{"compound": "Ca2 Ir5 Si2 Sn1", "space_group": "P4/mbm", "method": "r2SCAN meta-GGA", "field gradient Vzz (Si) [×10²¹ V/m²]": -1.90}
{"compound": "Y2Au3Ga4Al", "space_group": "P-4m2", "method": "r2SCAN meta-GGA", "field gradient Vzz (Y) [×10²¹ V/m²]": 5.24, "field gradient's asymmetry (Y)": 0.14, "field gradient Vzz (Al) [×10²¹ V/m²]": -1.50, "field gradient's asymmetry (Al)": 0.00, "quadrupole coupling size (Al) [MHz]": 5.33, "highest NQR line (Al) [MHz]": 1.60}
{"compound": "Mn1 Ru4 Zr5", "space_group": "P4/mmm", "method": "r2SCAN meta-GGA", "field gradient Vzz (Mn) [×10²¹ V/m²]": 0.31, "field gradient's asymmetry (Mn)": 0.00, "quadrupole coupling size (Mn) [MHz]": 2.49, "highest NQR line (Mn) [MHz]": 0.748}
{"compound": "Zr4PdAg", "space_group": "P4/mmm", "method": "r2SCAN meta-GGA", "field gradient Vzz (Pd) [×10²¹ V/m²]": -6.94, "field gradient's asymmetry (Pd)": 0.00, "quadrupole coupling size (Pd) [MHz]": 111, "highest NQR line (Pd) [MHz]": 33.2, "field gradient Vzz (Ag) [×10²¹ V/m²]": -6.56, "field gradient's asymmetry (Ag)": 0.00}
{"compound": "Be2 Co1 Fe1 Ir2 Si2", "space_group": "P-4m2", "method": "r2SCAN meta-GGA", "field gradient Vzz (Be) [×10²¹ V/m²]": -0.04, "field gradient's asymmetry (Si)": 0.67}
{"compound": "Ga2 In1 Sr1", "space_group": "Pnma", "method": "r2SCAN meta-GGA", "field gradient Vzz (Sr) [×10²¹ V/m²]": -0.25, "field gradient's asymmetry (Sr)": 0.14, "quadrupole coupling size (Sr) [MHz]": 1.82, "highest NQR line (Sr) [MHz]": 0.303, "field gradient Vzz (In) [×10²¹ V/m²]": 4.49, "field gradient's asymmetry (In)": 0.91}
{"compound": "Co2 Ir5 Ru2", "space_group": "P-1", "method": "r2SCAN meta-GGA", "field gradient Vzz (Co) [×10²¹ V/m²]": -1.28, "field gradient's asymmetry (Co)": 0.86, "quadrupole coupling size (Co) [MHz]": 13.0, "highest NQR line (Co) [MHz]": 2.57, "field gradient Vzz (Ru) [×10²¹ V/m²]": 1.79}
{"compound": "C₂₆H₃₄Br₄Ru₂", "space_group": "P-1", "method": "r2SCAN+rVV10", "field gradient Vzz (Ru) [×10²¹ V/m²]": 8.49, "field gradient's asymmetry (Ru)": 0.64, "quadrupole coupling size (Ru) [MHz]": 94.5, "highest NQR line (Ru) [MHz]": 26.5}
{"compound": "Ag1 Br8 Na2 Pa1", "space_group": "P2/m", "method": "r2SCAN+rVV10", "field gradient Vzz (Na) [×10²¹ V/m²]": 0.69, "field gradient's asymmetry (Na)": 0.29, "quadrupole coupling size (Na) [MHz]": 1.74, "highest NQR line (Na) [MHz]": 0.885, "field gradient Vzz (Ag) [×10²¹ V/m²]": -15.1, "field gradient's asymmetry (Ag)": 0.23}
{"compound": "Rb3Ta(O2)4", "space_group": "I-42m", "method": "r2SCAN meta-GGA", "field gradient Vzz (Ta) [×10²¹ V/m²]": -27.4, "field gradient's asymmetry (Ta)": 0.00, "quadrupole coupling size (Ta) [MHz]": 2097, "highest NQR line (Ta) [MHz]": 449}
{"compound": "Ag3 Cu1 Sb3 Se8", "space_group": "R-3m", "method": "r2SCAN meta-GGA", "field gradient Vzz (Sb) [×10²¹ V/m²]": 4.28, "field gradient's asymmetry (Sb)": 0.23, "quadrupole coupling size (Sb) [MHz]": 56.2, "highest NQR line (Sb) [MHz]": 16.7}
{"compound": "C12H16Cl5N2Sb", "space_group": "P-1", "method": "r2SCAN+rVV10", "field gradient Vzz (Sb) [×10²¹ V/m²]": -4.85, "field gradient's asymmetry (Sb)": 0.12, "quadrupole coupling size (Sb) [MHz]": 63.7, "highest NQR line (Sb) [MHz]": 19.1}
{"compound": "Ag2 Ca1 Ce1 Cl8", "space_group": "P2/m", "method": "r2SCAN+rVV10", "field gradient Vzz (Ag) [×10²¹ V/m²]": 4.33, "field gradient's asymmetry (Ag)": 0.12, "field gradient Vzz (Ca) [×10²¹ V/m²]": -3.09, "field gradient's asymmetry (Ca)": 0.43, "quadrupole coupling size (Ca) [MHz]": 3.05, "highest NQR line (Ca) [MHz]": 0.640}
{"compound": "Ag1 Cs1 Rb1 Sb1", "space_group": "Ama2", "method": "r2SCAN+rVV10", "field gradient Vzz (Cs) [×10²¹ V/m²]": -4.84, "field gradient's asymmetry (Cs)": 0.21, "quadrupole coupling size (Cs) [MHz]": 0.401, "highest NQR line (Cs) [MHz]": 0.086, "field gradient Vzz (Rb) [×10²¹ V/m²]": -2.21, "field gradient's asymmetry (Rb)": 0.25}
{"compound": "O9 P3 Ru1", "space_group": "P2₁/c", "method": "r2SCAN meta-GGA", "field gradient Vzz (Ru) [×10²¹ V/m²]": -20.3, "field gradient's asymmetry (Ru)": 0.12, "quadrupole coupling size (Ru) [MHz]": 226, "highest NQR line (Ru) [MHz]": 67.6}
{"compound": "Al2 Pt1 Zr1", "space_group": "Pnma", "method": "r2SCAN meta-GGA", "field gradient Vzz (Zr) [×10²¹ V/m²]": -1.56, "field gradient's asymmetry (Zr)": 0.22, "quadrupole coupling size (Zr) [MHz]": 6.64, "highest NQR line (Zr) [MHz]": 1.97}
{"compound": "Al1 Pd6 Y12", "space_group": "Im-3", "method": "r2SCAN meta-GGA", "field gradient Vzz (Y) [×10²¹ V/m²]": -2.38, "field gradient's asymmetry (Y)": 0.45, "field gradient Vzz (Pd) [×10²¹ V/m²]": -17.4, "field gradient's asymmetry (Pd)": 0.82, "quadrupole coupling size (Pd) [MHz]": 278, "highest NQR line (Pd) [MHz]": 75.8}
{"compound": "C1 N3 O3 Sc8", "space_group": "R-3m", "method": "r2SCAN meta-GGA", "field gradient Vzz (N) [×10²¹ V/m²]": -0.68, "field gradient's asymmetry (N)": 0.86, "quadrupole coupling size (N) [MHz]": 0.335, "highest NQR line (N) [MHz]": 0.323}
{"compound": "Cu8Zn2Ga", "space_group": "C2/m", "method": "r2SCAN meta-GGA", "field gradient Vzz (Zn) [×10²¹ V/m²]": -0.70, "field gradient's asymmetry (Zn)": 0.26, "quadrupole coupling size (Zn) [MHz]": 2.06, "highest NQR line (Zn) [MHz]": 0.610, "field gradient Vzz (Ga) [×10²¹ V/m²]": 0.73, "field gradient's asymmetry (Ga)": 0.55}
{"compound": "Au1 Rh1 Y2", "space_group": "P4/mmm", "method": "r2SCAN meta-GGA", "field gradient Vzz (Y) [×10²¹ V/m²]": -1.07, "field gradient's asymmetry (Y)": 0.81, "field gradient Vzz (Rh) [×10²¹ V/m²]": -1.84, "field gradient's asymmetry (Rh)": 0.00}
{"compound": "Hf1 In1 O6 Ta1", "space_group": "P-31c", "method": "r2SCAN meta-GGA", "field gradient Vzz (O) [×10²¹ V/m²]": 4.84, "field gradient's asymmetry (O)": 0.41, "quadrupole coupling size (O) [MHz]": 3.00, "highest NQR line (O) [MHz]": 0.872}
{"compound": "Al3 Cu1 Ga4 La2", "space_group": "P-4m2", "method": "r2SCAN meta-GGA", "field gradient Vzz (La) [×10²¹ V/m²]": 4.27, "field gradient's asymmetry (La)": 0.62, "quadrupole coupling size (La) [MHz]": 21.3, "highest NQR line (La) [MHz]": 4.37, "field gradient Vzz (Cu) [×10²¹ V/m²]": -2.51, "field gradient's asymmetry (Cu)": 0.00}
{"compound": "Hf1 Ir2 La1 Zn1", "space_group": "I-4m2", "method": "r2SCAN meta-GGA", "field gradient Vzz (La) [×10²¹ V/m²]": 10.0, "field gradient's asymmetry (La)": 0.00, "quadrupole coupling size (La) [MHz]": 49.8, "highest NQR line (La) [MHz]": 10.7, "field gradient's asymmetry (Hf)": 0.00}
{"compound": "Li1 Lu1 Pb1 Se3", "space_group": "C2/m", "method": "r2SCAN meta-GGA", "field gradient Vzz (Li) [×10²¹ V/m²]": -0.087, "field gradient's asymmetry (Li)": 0.48, "quadrupole coupling size (Li) [MHz]": 0.084, "highest NQR line (Li) [MHz]": 0.044, "field gradient Vzz (Pb) [×10²¹ V/m²]": 17.4, "field gradient's asymmetry (Pb)": 0.28}
{"compound": "Co3 P1 Pa1", "space_group": "I4mm", "method": "r2SCAN meta-GGA", "field gradient Vzz (P) [×10²¹ V/m²]": -0.73, "field gradient's asymmetry (P)": 0.00}
{"compound": "Hf1 P1 Sc1 Se1", "space_group": "R3m", "method": "r2SCAN meta-GGA", "field gradient Vzz (Sc) [×10²¹ V/m²]": 0.34, "field gradient's asymmetry (Sc)": 0.00, "quadrupole coupling size (Sc) [MHz]": 1.79, "highest NQR line (Sc) [MHz]": 0.383, "field gradient Vzz (Hf) [×10²¹ V/m²]": 0.15, "field gradient's asymmetry (Hf)": 0.00}
{"compound": "Ge2 Ta1", "space_group": "I4/mmm", "method": "r2SCAN meta-GGA", "field gradient Vzz (Ta) [×10²¹ V/m²]": 3.94, "field gradient's asymmetry (Ta)": 0.00, "quadrupole coupling size (Ta) [MHz]": 302, "highest NQR line (Ta) [MHz]": 64.7, "field gradient Vzz (Ge) [×10²¹ V/m²]": 0.73, "field gradient's asymmetry (Ge)": 0.00}
{"compound": "YNbGe", "space_group": "P4/nmm", "method": "r2SCAN meta-GGA", "field gradient Vzz (Ge) [×10²¹ V/m²]": -0.36, "field gradient's asymmetry (Ge)": 0.00, "quadrupole coupling size (Ge) [MHz]": 1.73, "highest NQR line (Ge) [MHz]": 0.288}
{"compound": "AgAu2Sn6", "space_group": "C2/m", "method": "r2SCAN meta-GGA", "field gradient Vzz (Ag) [×10²¹ V/m²]": 9.85, "field gradient's asymmetry (Ag)": 0.26}
{"compound": "Ag1 Au1 F8 H2", "space_group": "C2/m", "method": "r2SCAN+rVV10", "field gradient Vzz (Ag) [×10²¹ V/m²]": 6.17, "field gradient's asymmetry (Ag)": 0.78, "field gradient Vzz (H) [×10²¹ V/m²]": 3.78, "field gradient's asymmetry (H)": 0.01, "quadrupole coupling size (H) [MHz]": 0.261, "highest NQR line (H) [MHz]": 0.197}
{"compound": "Sr2WN3", "space_group": "P-1", "method": "r2SCAN meta-GGA", "field gradient Vzz (W) [×10²¹ V/m²]": -23.3, "field gradient's asymmetry (W)": 0.65}
{"compound": "BaSr3Au4", "space_group": "Im-3m", "method": "r2SCAN meta-GGA", "field gradient Vzz (Ba) [×10²¹ V/m²]": 0.00, "field gradient Vzz (Sr) [×10²¹ V/m²]": 1.48, "field gradient's asymmetry (Sr)": 0.00, "quadrupole coupling size (Sr) [MHz]": 10.9, "highest NQR line (Sr) [MHz]": 1.81}